DFT results

Task: estimate the r2SCAN+rVV10 result for MgGeN2 (space group I-42d).
Answer: magnetic moment 0.00 μB per formula unit

Q: What does HSE12 give for ZnMn4S2Te3 (space group R3m, No. 160) (remark: another spin order may be lower)?
A: The magnetic moment is 20.0 μB per formula unit.

Q: What does DFT (PBEsol) give for Hf2NiGa3 (space group R-3m, No. 166)?
A: The magnetic moment is 0.00 μB per formula unit.

Q: What does DFT (r2SCAN) give for VMo (space group Cmmm, No. 65)?
A: The magnetic moment is 0.00 μB per formula unit.

Task: estimate the DFT (r2SCAN) result for FeCr2Se4 (space group C2/m, No. 12).
Answer: magnetic moment 0.00 μB per formula unit

Task: estimate the DFT (r2SCAN) result for Ti2Ag5B2 (space group Pmmn, No. 59).
Answer: magnetic moment 0.00 μB per formula unit

Q: What does DFT (r2SCAN) give for MnFeNi6 (space group P4/mmm, No. 123)?
A: The magnetic moment is 10.93 μB per formula unit.

Task: estimate the hybrid DFT (HSE06) result for Cd3TiO5 (space group P3m1).
Answer: magnetic moment 0.00 μB per formula unit

Task: estimate the DFT (r2SCAN) result for Y3IrO7 (space group Cmcm, No. 63) (remark: other calculations of this phase find no net moment).
Answer: magnetic moment 2.00 μB per formula unit

Task: estimate the SOGGA11 result for Fe7Ni2 (space group P-3m1).
Answer: magnetic moment 19.73 μB per formula unit

Task: estimate the r2SCAN+rVV10 result for Sn2(PO4)Cl (space group P21).
Answer: magnetic moment 0.00 μB per formula unit

Q: What does DFT (r2SCAN) give for ScZr2NiCu2In3 (space group Amm2, No. 38)?
A: The magnetic moment is 0.40 μB per formula unit.

Task: estimate the rSCAN result for Co3Cu2AgSn2 (space group Pmm2, No. 25) (remark: another spin order may be lower).
Answer: magnetic moment 4.56 μB per formula unit

Task: estimate the DFT (PBEsol) result for VIrO4 (space group Cmmm).
Answer: magnetic moment 0.59 μB per formula unit

Q: What does DFT (r2SCAN) give for PdCuAu2 (space group P4/nmm)?
A: The magnetic moment is 0.00 μB per formula unit.

Q: What does DFT (r2SCAN) give for Pd2Si (space group I4/mmm, No. 139)?
A: The magnetic moment is 0.00 μB per formula unit.

Q: What does DFT (r2SCAN) give for LiIn2SbS2 (space group I-4m2, No. 119)?
A: The magnetic moment is 0.00 μB per formula unit.

Q: What does DFT (r2SCAN) give for Li6Cd3As4 (space group Pmm2, No. 25)?
A: The magnetic moment is 0.00 μB per formula unit.

Task: estimate the DFT (r2SCAN) result for In3C (space group P21/c).
Answer: magnetic moment 0.00 μB per formula unit

Q: What does DFT (r2SCAN) give for BaPtGe (space group P213, No. 198)?
A: The magnetic moment is 0.00 μB per formula unit.

Task: estimate the r2SCAN+rVV10 result for kesterite Ag2ZnGeS4 (space group I-4, No. 82).
Answer: magnetic moment 0.00 μB per formula unit

Task: estimate the DFT (r2SCAN) result for FeIrPd (space group P4/nmm, No. 129).
Answer: magnetic moment 0.00 μB per formula unit

Task: estimate the DFT (r2SCAN) result for SrHfSnS5 (space group P21/c, No. 14).
Answer: magnetic moment 0.00 μB per formula unit

Task: estimate the DFT-LDA result for Mn3Sn (space group P63/mmc, No. 194) (remark: other calculations of this phase find no net moment).
Answer: magnetic moment 4.17 μB per formula unit